| formula | space group | method | static refractive index n(0) | clamped-ion dielectric permittivity ε(∞) | n(589 nm) | zero-frequency electronic birefringence Δn(0) | birefringence at a wavelength of 589 nm | Abbe no. |
|---|---|---|---|---|---|---|---|---|
| Cm(CN$_2$)F | Cmcm | r2SCAN shifted to the HSE06 gap | 2.09 | 4.36 | 2.14 | 0.427 | 0.474 | 29 |